DFT results

Within r2SCAN, Pd5InGe [P4/mmm] is found to have a unit cell volume of 112.8 Å³ and a number of formula units Z of 1.
Y2V2Ge2C [I4/mmm] was studied in r2SCAN, where its unit cell volume (Z = 2) equals 246.1 Å³.
Within PBEsol, Ti2MnZnAl4 [P4/mmm] is found to have a volume of the conventional unit cell of 116.0 Å³ and a number of atoms in the cell of 8.
TlBaCaY(C2O4)4·8H2O [C2] was studied in r²SCAN+rVV10, where its unit cell volume equals 1162 Å³ and its number of formula units Z equals 2.
Within PBEsol, Zr2Cd3 [R-3m] is found to have a unit cell volume (hexagonal axes) of 312.6 Å³ and a number of formula units Z of 3.
CeRu2Si2 [I4/mmm] was studied in PBEsol, where its cell volume V (10 atoms) equals 165.6 Å³.
LiNa2CuTe2 [P-6m2] was studied in r²SCAN+D3(BJ)-ATM, where its cell volume V equals 141.1 Å³ and its number of formula units Z equals 1.
Within PET-OMat-S (machine-learned potential), BaVNiP2 [I-4m2] is found to have a volume of the conventional unit cell (10 atoms) of 195.9 Å³.
Within PBE, Ce2AlSi3 [Imm2] is found to have a volume of the unit cell of 247.4 Å³ and a number of formula units Z of 2.
Within PBEsol, Pb3CdTe4 [C2/m] is found to have a volume of the unit cell of 508.2 Å³ and a number of atoms in the cell of 16.
Within r2SCAN, Sr2Pd2Zn [Immm] is found to have a unit cell volume (10 atoms) of 240.1 Å³.
BaSrCa2N8 [P2] was studied in SevenNet-l3i5 (machine-learned potential), where its volume of the unit cell equals 185.3 Å³ and its number of formula units Z equals 1.
BaPdO3 [P63mc] was studied in LDA, where its unit cell volume equals 144.4 Å³, its number of formula units Z equals 2 and its volume per atom equals 14.45 Å³.
Within MACE-MPA-0 (machine-learned potential), ordered Sn0.5Ge0.5Te [R3m] is found to have a cell volume (hexagonal axes, 12 atoms) of 370.4 Å³ and a volume per atom of 30.87 Å³.
Within HSE06, Ca5MgS6 [C2/m] is found to have a conventional cell volume (Z = 2) of 532.9 Å³ and a volume per atom of 22.20 Å³.
Within MS-PBEl, Hf6NiGe2 [P-62m] is found to have a conventional cell volume (Z = 1) of 168.2 Å³.